Calculated properties

## VCr2Os2 (I4/mmm)
PBE results
unit cell volume: 130.6 Å³
number of formula units Z: 2

## cubic zinc manganese indium fluoride (ZnMnIn<sub>2</sub>F<sub>6</sub>) (Fm-3m)
r2SCAN+U results
unit cell volume (40 atoms): 583.6 Å³

## tetragonal nickel gallium arsenide (Ni<sub>14</sub>GaAs) (P4/mmm)
r2SCAN results
unit cell volume (Z = 1): 173.6 Å³

## monoclinic lithium copper oxide (Li<sub>3</sub>Cu<sub>2</sub>O<sub>4</sub>) (C2/m)
r2SCAN results
cell volume V: 173.2 Å³
number of formula units Z: 2
volume per atom: 9.621 Å³

## orthorhombic Mn-Fe-Ni compound MnFeNi<sub>2</sub> (Pmmm)
PBEsol results
remark: not the ground state
cell volume (4 atoms): 42.49 Å³
volume per atom: 10.62 Å³

## Hg2CdSe3 (Imm2)
r2SCAN+rVV10 results
cell volume (12 atoms): 345.6 Å³

## monoclinic WRe<sub>3</sub>ON<sub>7</sub>H<sub>4</sub> (Pm)
r2SCAN+rVV10 results
unit cell volume: 144.3 Å³
number of atoms in the cell: 16

## rhombohedral magnesium platinum oxide (MgPt<sub>3</sub>O<sub>8</sub>) (R-3m)
rVV10 results
unit cell volume (hexagonal axes, Z = 3): 438.2 Å³

## orthorhombic lithium beryllium hydride (LiBeH<sub>3</sub>) (Pnma)
PBE results
unit cell volume (Z = 4): 124.6 Å³
volume per atom: 6.230 Å³

## Ba3MnSb2O6 (P-3m1)
CHGNet 0.3.0 (machine-learned potential) results
unit cell volume: 230.6 Å³
number of formula units Z: 1

## trigonal Al<sub>3</sub>As<sub>2</sub>P (P3m1)
PET-MAD-S 1.6+D3(BJ) (machine-learned potential) results
unit-cell volume: 130.7 Å³
number of formula units Z: 1

## PtNi3 (R-3m)
HSE06 results
volume of the conventional unit cell (hexagonal axes): 150.8 Å³
number of formula units Z: 3
volume per atom: 12.57 Å³

## rhombohedral magnesium tin hydride (MgSnH<sub>6</sub>) (R-3)
PBEsol results
volume of the unit cell (hexagonal axes): 246.2 Å³
number of atoms in the cell: 24

## Cd3Hg2S2Te3 (Imm2)
Stillinger-Weber (force field) results
volume of the conventional unit cell: 599.3 Å³
number of atoms in the cell: 20

## tetragonal Pt-Be compound Pt<sub>3</sub>Be (P4/mmm)
r2SCAN results
cell volume V (4 atoms): 53.32 Å³
volume per atom: 13.33 Å³

## orthorhombic W-Pt compound WPt<sub>3</sub> (Pmmm)
PBEsol results
volume of the unit cell: 60.07 Å³
number of formula units Z: 1